First-principles data

cubic BPd₂Pt₆ [Fm3̄m, No. 225]
functional: r2SCAN
formation energy relative to the convex hull: 29 meV atom⁻¹
cohesive energy Ec: 5.49 eV per atom
N(EF): 1.21 per eV per atom
γ_band: 25.65 mJ/(mol K²)
theoretical density: 17.65 g/cm³
formation energy with SOC: -0.095 eV per atom

orthorhombic Cr₂Ge₅Ti₄ [Ibam, No. 72]
functional: r2SCAN
formation energy relative to the convex hull: 0.0 meV atom⁻¹
cohesive energy Ec: 4.59 eV per atom
N(EF): 0.59 per eV per atom
γ_band: 15.4 mJ/(mol K²)
theoretical density: 6.57 g/cm³

Pt2Mo-type VNi2 [Immm]
functional: PBEsol+DMFT
electronic specific heat coefficient: 8.598 mJ/(mol K²)

Nb3Al2N [P4132]
functional: r2SCAN
isobaric heat capacity at 300 K: 129.6 J/(mol K)
heat capacity per unit mass at 300 K: 0.374 kJ/(kg K)
electronic contribution to the heat capacity: 1.8 J/(mol K)

monoclinic C₃Sc₂Ta₄Zn₃ [C2/c, No. 15]
functional: r2SCAN
formation energy relative to the convex hull: 39 meV atom⁻¹
cohesive energy Ec: 6.18 eV per atom
N(EF): 0.40 per eV per atom
γ_band: 11.4 mJ/(mol K²)
theoretical density: 9.72 g/cm³
formation energy with SOC: -0.583 eV per atom

Heusler AlCo₂Ti [Fm3̄m, No. 225], biaxially strained by +3.6% in the (001) plane
functional: PBEsol+DMFT
electronic specific heat coefficient: 16.364 mJ/(mol K²)

monoclinic AsNa₂S₂ [C2/m, No. 12]
functional: r2SCAN
formation energy relative to the convex hull: 76 meV atom⁻¹
cohesive energy Ec: 3.06 eV per atom
N(EF): 0.05 per eV per atom
γ_band: 0.65 mJ/(mol K²)
theoretical density: 2.55 g/cm³

orthorhombic Ag₂MnS₄Sb [Pmn2₁, No. 31]
functional: r2SCAN
formation energy relative to the convex hull: 83 meV atom⁻¹
cohesive energy Ec: 3.28 eV per atom
N(EF): 0.07 per eV per atom
γ_band: 1.28 mJ/(mol K²)
theoretical density: 4.54 g/cm³
formation energy with SOC: -0.361 eV per atom